GdCuO₂ (R-3m, rhombohedral); r²SCAN; mean Gd spin magnetic moment including the spin polarization it induces: 7 μ_B
FeTi₂O₅ (C2/c, monoclinic); r2SCAN+U; mean Fe spin magnetic moment including the spin polarization it induces: 4 μ_B
Ca2MnGeO6 (P21/c); r2SCAN+U; mean Mn spin magnetic moment including the spin polarization it induces: 3 μ_B
Ti₄Nb₃Sn (P4/mmm, tetragonal); r²SCAN (remark: The state that began with all its spins parallel has lost its moments, and lies 31 meV per spin above this order in r2SCAN, which is far less than parallel spins do in the model. So its spins don't follow the model, and none of these values can be relied on); mean Ti spin magnetic moment including the spin polarization it induces: 1.13 μ_B